{"formula": "MgHf3N", "sg": "Pm-3m", "xc": "DFT (LDA)", "formation energy from the elements [eV per atom]": -0.92}
{"formula": "PtSnO", "sg": "Pca21", "xc": "DFT-HSE06", "volume [Å³/atom]": 16.0}
{"formula": "Rb2HgP", "sg": "R-3m", "case": "(11-26) surface", "xc": "r2SCAN+rVV10", "remark": "perhaps lowered by a distortion", "γ_surf [J/m²]": 0.36}
{"formula": "La0.5Y0.5Sc0.75In0.25O3/PbTi0.5Ge0.5O3 on SrTiO3(001)", "xc": "a dielectric-dependent hybrid with spin–orbit coupling", "remark": "this method failed a lab check: barrier for electrons", "conduction band offset of PbTi0.5Ge0.5O3 with respect to La0.5Y0.5Sc0.75In0.25O3 [eV]": -2.538}
{"formula": "orthorhombic Mo2NiB2", "xc": "DFT-r2SCAN", "real part of the dielectric function at 633 nm": 5.0, "Im(ε) at 633 nm": 28}
{"formula": "K2NaBi", "sg": "P63/mmc", "xc": "DFT-PBEsol", "volume [Å³/atom]": 38.8}
{"formula": "ThGe3", "sg": "Cmcm", "xc": "DFT-r2SCAN", "formation energy from the elements [eV per atom]": -0.44}
{"formula": "Nb6RhNi", "sg": "Pm-3", "xc": "r2SCAN+rVV10", "formation energy from the elements [eV per atom]": -0.19}
{"formula": "C16H12O2S9", "sg": "P-1", "xc": "r2SCAN+rVV10", "2p orbital population per C atom (occupied states)": 2.5, "carbon 2p band centre (filled states only, valence band top at zero) [eV]": -6.61, "1s orbital population per H atom (occupied states)": 0.6, "hydrogen 1s band centre (filled states only, valence band top at zero) [eV]": -7.30, "2p orbital population per O atom (occupied states)": 4.3, "oxygen 2p band centre (filled states only, valence band top at zero) [eV]": -6.00}
{"formula": "AgInxGa1−xTe2 (x = 0.35)", "sg": "I-42d", "case": "substitutionally disordered alloy", "xc": "DFT-HSE06", "calculated band gap with SOC [eV]": 0.95, "calculated bandgap bowing coefficient b [eV]": 0.10}
{"formula": "Cu2O(SeO4)", "sg": "C2/c", "xc": "r2SCAN+U", "maximum altermagnetic spin splitting [eV]": 0.37, "average altermagnetic (AM) splitting of opposite-spin bands [eV]": 0.074, "stabilization energy of the best altermagnetic state over the best non-altermagnetic state [meV per magnetic atom]": 1.5}
{"formula": "Ba5Sn2P6", "sg": "Pbam", "xc": "r2SCAN+rVV10", "calculated energy band gap [eV]": 0.43}
{"formula": "La3Ga5HfO14", "sg": "P321", "case": "evaluated at temperature T = 300 K", "xc": "DFT-r2SCAN", "median mean free path of heat-carrying phonons [nm]": 6.6, "median velocity of the phonons responsible for heat conduction [km s⁻¹]": 2.2, "median phonon scattering time for heat-carrying modes [ps]": 2.6}
{"formula": "La6CoRhIr2", "sg": "R3", "xc": "DFT-r2SCAN", "average La Bader charge [e]": 1.15, "average Co Bader charge [e]": -1.40, "average Rh Bader charge [e]": -1.61, "average Ir Bader charge [e]": -1.93}
{"formula": "Y2SiO5", "sg": "P21/c", "case": "N on O's site, site 4e at 0.29 0.07 0.34", "xc": "r2SCAN with HSE06 band edges", "(2+/3+) CTL above the VBM [eV]": 1.22, "(2+/3+) CTL below the CBM [eV]": 5.30, "(-/0) CTL above the VBM [eV]": 2.21, "(-/0) CTL below the CBM [eV]": 4.31}
{"formula": "GaPS3Se", "sg": "P1", "xc": "DFT-PBEsol", "highest Γ-point phonon frequency of the simulation cell [cm^-1]": 553.6}